First-principles data

Zn2AgMgTe4 (#40) by HSE -> E_form -0.51 eV/atom
SnRh2La2 (#15) by r²SCAN -> Sn-site V_zz 2.91 ×10²¹ V/m², EFG asymmetry parameter η at the Sn site 0.28
Sc4GeSe2S (P2/m) by r²SCAN -> modulus of the sulfur nuclear quadrupole coupling e²Qq/h 1.18 MHz, maximum sulfur nuclear quadrupole resonance (NQR) frequency 0.592 MHz
glassy Zr0.61Si0.29Y0.1Ox by r²SCAN (remark: a learned potential made the glass) -> static dielectric constant 14.484
Al2Co6Y3 (#229) by r²SCAN -> μ_0M_s 0.44 T, spin polarization at the Fermi level -41 %
CuKP3O9 (#1) by r²SCAN -> hull distance 0.0 meV per atom, energy of cohesion 5.04 eV/atom, crystal density 2.73 g/cm3
ThRe4P2 (Cmmm) by r²SCAN -> reflectance at 450 nm 56 %, reflectance at 550 nm 52 %, reflectance at 633 nm 52 %, reflectance at 650 nm 52 %
Tl4CePu3Se8 (R-3m) by r²SCAN+rVV10 -> bandgap calculated with spin–orbit coupling (SOC) 0.42 eV
NbScSr2O6 (#225) by GGA-PBEsol -> mean atomic volume 13.1 Å3/atom
MoTi2SiGe5 (#5) by PET-OMAD-S (machine-learned potential) -> lowest zone-centre optic mode frequency (negative when imaginary) 105.3 cm⁻¹
Al4Ga3Sr (#123) by GGA-PBEsol -> lowest zone-centre optic mode frequency (negative when imaginary) 59.89 cm⁻¹, phonon-limited in-plane resistivity ρ_ab at 300 K 13.40 μΩ·cm, ρ_ph(300 K) along c 62.34 μΩ·cm, λ_e-ph 0.342, electron MFP at 300 K 11.92 nm
Au3Ge2Bi2 (C2/m) by r²SCAN+rVV10 -> Ge-site V_zz -6.33 ×10²¹ V/m², EFG asymmetry parameter η at the Ge site 0.54, modulus of the germanium nuclear quadrupole coupling e²Qq/h 30.0 MHz, maximum germanium nuclear quadrupole resonance (NQR) frequency 4.88 MHz, Bi-site V_zz 18.6 ×10²¹ V/m², EFG asymmetry parameter η at the Bi site 0.98
SnRb2O2 (#19) by r²SCAN (remark: signs depend on the cell's orientation) -> second-order NLO tensor element d14 1.84 pm/V
CuZr4As (#124) by r²SCAN -> mean atomic volume 19.5 Å3/atom
trigonal tellurium, substitutional fluorine by r²SCAN+rVV10 with HSE06 band edges -> (+1/0) level relative to the valence band maximum 0.14 eV, (+1/0) level's depth below the conduction band minimum 0.47 eV, (0/−1) level relative to the valence band maximum 0.20 eV, (0/−1) level's depth below the conduction band minimum 0.40 eV
Ta3SbP6O24 (#146) by r²SCAN -> Sb-site V_zz -2.78 ×10²¹ V/m², EFG asymmetry parameter η at the Sb site 0.00, modulus of the antimony nuclear quadrupole coupling e²Qq/h 36.5 MHz, maximum antimony nuclear quadrupole resonance (NQR) frequency 11.0 MHz